Computed values

According to DFT-r2SCAN, Nb2TiMo in Fm-3m has a phonon-limited resistivity at 300 K of 26.4 μΩ cm. At the r²SCAN+rVV10 with HSE06 band edges level, a substitutional K impurity at the Ba site (K_Ba) in Ba3Al3As5 in R-3c (12c site (0, 0, 0.1)) shows a unpaired electrons (charge 0) of 1 and a unpaired electrons (charge -1) of 0.00. According to SG4, CaAuSb in P63mc has a density of states within about 0.2 eV of the Fermi level of 0.116 states/eV per atom. According to DFT-r2SCAN, CaPt3Al5 in Pnma has a mean Bader charge (Ca) of 1.44 e, a mean Bader charge (Pt) of -3.61 e and a mean Bader charge (Al) of 1.88 e. According to DFT-r2SCAN, Cu2ZnSiTeS3 in Cm has an elastic constant (C46) of -1.7 GPa. At the DFT-r2SCAN level, Y3MgSc3Se8 in R-3m shows a states at the Fermi level per eV per atom of its element (Y 4d) of 0.40, a states at the Fermi level per eV per atom of its element (Sc 3d) of 0.82 and a states at the Fermi level per eV per atom of its element (Se 4p) of 0.046. According to DFT-r2SCAN, Ta3V2B6 in Cmmm has a states at the Fermi level of 0.28 per eV per atom. According to r²SCAN with HSE06 band edges, Cl on O's site in Lu2SiO5 in P21/c (site 4e at 0.29 0.06 0.3) has a transition level above valence band (+1/-1) of 4.91 eV and a transition level below conduction band (+1/-1) of 1.44 eV. At the DFT-r2SCAN level, Ti3Au2Al in P4/mmm shows a magnetic moment of 0.14 μB per atom. According to DFT-r2SCAN, AgSbTeO6 in P-31c has a strongest infrared line of 533 cm-1, a strongest infrared line's intensity of 2383 km/mol, a total infrared intensity of 4814 km/mol and a highest polar longitudinal frequency of 678 cm-1. According to r²SCAN+U, NiGaBO4 in Cmcm has an electrons per atom (filled shells, B 2p) of 1.0, a band centre from the valence band top (filled shells, B 2p) of -5.70 eV, an electrons per atom (filled shells, O 2p) of 5.0 and a band centre from the valence band top (filled shells, O 2p) of -3.64 eV. According to DFT-r2SCAN, La3Rh3Ga8 in Immm has an interband ε2 (0.5 eV) of 49, an interband ε2 (0.75 eV) of 41, an interband ε2 (1 eV) of 30, an interband ε2 (1.25 eV) of 28, an interband ε2 (1.5 eV) of 28 and an interband ε2 (2 eV) of 26. According to DFT-r2SCAN, Ag5Ga3 in Immm has a permittivity at 633 nm (ε1) of -18 and a permittivity at 633 nm (ε2) of 18. At the DFT-HSE06 level, YbCrTeO6 in P-31c shows a calculated band gap of 3.60 eV. At the r²SCAN+rVV10 level, Tm5S7 in C2/m shows a shear modulus of 47 GPa and a Young's modulus of 120 GPa. According to DFT-r2SCAN, HoPt2Si in Pnma has a states at Fermi level with spin-orbit coupling of 0.35 per eV per atom. At the DFT-HSE06 level, N on O's site in Ruddlesden-Popper Sr2SnO4 in I4/mmm (site 4c at 0 0.5 0) shows a transition level above valence band (0/-1) of 2.00 eV and a transition level below conduction band (0/-1) of 2.51 eV. At the DFT-PBEsol level, the (20-21) surface of kotulskite (palladium monotelluride) in P63/mmc shows a surface energy of 0.59 J/m². At the DFT-r2SCAN level, the (100) surface of eta-Nb3Cr3C (Nb termination above 2 Cr and, on the other side, 4 Nb termination above Nb) shows a mean surface energy of 3.38 J/m² and a mean tensile surface stress averaged over directions of 1.9 N/m. At the DFT-r2SCAN level, Y3Pd2Sn3 in Cmcm shows a field gradient Vzz (Pd) of 4.66 ×10²¹ V/m², a field gradient's asymmetry (Pd) of 0.12, a quadrupole coupling size (Pd) of 74.3 MHz and a highest NQR line (Pd) of 22.2 MHz. According to PET-OMAD-S (machine-learned potential), NbPt2 in Immm has a lowest optical phonon at the zone centre (negative if imaginary) of 101.9 cm⁻¹. At the r²SCAN+rVV10 level, Cs2S3 (dicesium trisulfide) in Cmc21 (300 K) shows a cubic forces at classical thermal displacements percent of harmonic of 27, a four phonon percent of heat carrying phonons scattering of 15 and a tunnelling percent of conductivity of 13. At the MACE-MPA-0 (machine-learned potential) level, SiSn in P-6m2 (+0.8% biaxial strain in the (0001) plane) shows an energy relative to the unstrained cell of 1.224 meV/atom and a mean in-plane stress, positive in tension of 0.871 GPa. At the r²SCAN+rVV10 level, SnSeS in Pmn21 shows a formation energy of -0.48 eV per atom.